DFT results

Crystal	Space group	System	Method	Result
monoclinic C$_{26}$H$_{20}$N$_2$	C2	-	r²SCAN+rVV10	energy spacing of the two uppermost valence bands 0.22 eV
tetragonal YRh$_2$Ge$_2$	I4/mmm	-	r2SCAN	EFG tensor eigenvalue V$_{zz}$ for Y -3.24 ×10²¹ V/m²; EFG asymmetry (Y) 0.00; EFG tensor eigenvalue V$_{zz}$ for Rh -1.88 ×10²¹ V/m²; EFG asymmetry (Rh) 0.00; EFG tensor eigenvalue V$_{zz}$ for Ge 3.79 ×10²¹ V/m²; EFG asymmetry (Ge) 0.00
NaZnP	P4/nmm	-	r2SCAN	electron DOS effective mass 0.50 m_e; N$_c$ at room temperature 9e+18 per cm³; energy offset of the second conduction band from the first 0.46 eV; effective mass of holes 0.45 m_e; effective hole mass for density of states calculations 2.1 m_e; N$_v$ at room temperature 7.4e+19 per cm³
trigonal MgCd$_4$Zn$_3$S$_8$	P3m1	-1.6% uniaxial strain along [0001]	GAM	effective mass of electrons 0.21 m_e
BaMg2H6	P4/mmm	-	r²SCAN shifted to the HSE06 gap	direct optical absorption onset E$_{onset}$ at 1 μm⁻¹ 3.98 eV; calculated absorption threshold measured from the band-gap energy 0.51 eV; direct optical absorption onset E$_{onset}$ at 10 μm⁻¹ 5.59 eV; coefficient of direct absorption for 589 nm light 0.00 per μm; limiting efficiency of a 0.5-micrometre-thick solar cell based on the direct absorption spectrum 0.0 %
monoclinic Y$_3$Pt$_2$Si$_4$	C2/m	-	r2SCAN	ε$_1$ at 633 nm -2.4; imaginary part of the relative permittivity at 633 nm 13
Ca6In2ON	Fm-3m	-	r2SCAN	reflection dip wavelength λ$_{dip}$ 740 nm; reflectance at the dip 11 %
rhombohedral NaDyS$_2$	R-3m	hole-type charge carriers	r²SCAN + spin-orbit coupling	(S²σ/τ)_max at room temperature subject to abs(S) ≥ 100 μV/K 14 ×10¹⁰ W/(m K² s)